DFT results

thenardite-type silver(I) sulfate
functional: r²SCAN
phonon contribution to the Helmholtz free energy (T = 50 K): 71 meV per atom
phonon contribution to the Helmholtz free energy (T = 100 K): 66 meV per atom
phonon contribution to the Helmholtz free energy (T = 200 K): 48 meV per atom
phonon contribution to the Helmholtz free energy (T = 298 K): 23 meV per atom
phonon contribution to the Helmholtz free energy (T = 600 K): -90 meV per atom
phonon contribution to the Helmholtz free energy (T = 1000 K): -293 meV per atom

Rb2AgCl3 (#62)
functional: r2SCAN+rVV10
phonon contribution to the Helmholtz free energy (T = 50 K): 18 meV per atom
phonon contribution to the Helmholtz free energy (T = 100 K): 10 meV per atom
phonon contribution to the Helmholtz free energy (T = 200 K): -20 meV per atom
phonon contribution to the Helmholtz free energy (T = 298 K): -61 meV per atom
phonon contribution to the Helmholtz free energy (T = 600 K): -234 meV per atom
phonon contribution to the Helmholtz free energy (T = 1000 K): -522 meV per atom

Ag2HgSnTe2S2 (#5)
functional: r2SCAN+rVV10
phonon contribution to the Helmholtz free energy (T = 50 K): 21 meV per atom
phonon contribution to the Helmholtz free energy (T = 100 K): 12 meV per atom
phonon contribution to the Helmholtz free energy (T = 200 K): -19 meV per atom
phonon contribution to the Helmholtz free energy (T = 298 K): -61 meV per atom
phonon contribution to the Helmholtz free energy (T = 600 K): -234 meV per atom
phonon contribution to the Helmholtz free energy (T = 1000 K): -523 meV per atom

FeSn(PO4)2 (#11)
functional: r2SCAN+U
phonon contribution to the Helmholtz free energy (T = 50 K): 90 meV per atom
phonon contribution to the Helmholtz free energy (T = 100 K): 89 meV per atom
phonon contribution to the Helmholtz free energy (T = 200 K): 82 meV per atom
phonon contribution to the Helmholtz free energy (T = 298 K): 68 meV per atom
phonon contribution to the Helmholtz free energy (T = 600 K): -6 meV per atom
phonon contribution to the Helmholtz free energy (T = 1000 K): -154 meV per atom

NiRhBO5 (#2)
functional: r2SCAN+U
phonon contribution to the Helmholtz free energy (T = 50 K): 87 meV per atom
phonon contribution to the Helmholtz free energy (T = 100 K): 86 meV per atom
phonon contribution to the Helmholtz free energy (T = 200 K): 80 meV per atom
phonon contribution to the Helmholtz free energy (T = 298 K): 69 meV per atom
phonon contribution to the Helmholtz free energy (T = 600 K): 3 meV per atom
phonon contribution to the Helmholtz free energy (T = 1000 K): -138 meV per atom

Y2MnPdO6 (#14)
functional: r2SCAN+U
phonon contribution to the Helmholtz free energy (T = 50 K): 61 meV per atom
phonon contribution to the Helmholtz free energy (T = 100 K): 60 meV per atom
phonon contribution to the Helmholtz free energy (T = 200 K): 51 meV per atom
phonon contribution to the Helmholtz free energy (T = 298 K): 34 meV per atom
phonon contribution to the Helmholtz free energy (T = 600 K): -54 meV per atom
phonon contribution to the Helmholtz free energy (T = 1000 K): -228 meV per atom

Co2VGa (#225)
functional: r²SCAN
phonon contribution to the Helmholtz free energy (T = 50 K): 40 meV per atom
phonon contribution to the Helmholtz free energy (T = 100 K): 38 meV per atom
phonon contribution to the Helmholtz free energy (T = 200 K): 25 meV per atom
phonon contribution to the Helmholtz free energy (T = 298 K): 3 meV per atom
phonon contribution to the Helmholtz free energy (T = 600 K): -108 meV per atom
phonon contribution to the Helmholtz free energy (T = 1000 K): -315 meV per atom

Cs2YbCl4 (I4/mmm)
functional: r2SCAN+rVV10
phonon contribution to the Helmholtz free energy (T = 50 K): 17 meV per atom
phonon contribution to the Helmholtz free energy (T = 100 K): 8 meV per atom
phonon contribution to the Helmholtz free energy (T = 200 K): -25 meV per atom
phonon contribution to the Helmholtz free energy (T = 298 K): -69 meV per atom
phonon contribution to the Helmholtz free energy (T = 600 K): -249 meV per atom
phonon contribution to the Helmholtz free energy (T = 1000 K): -547 meV per atom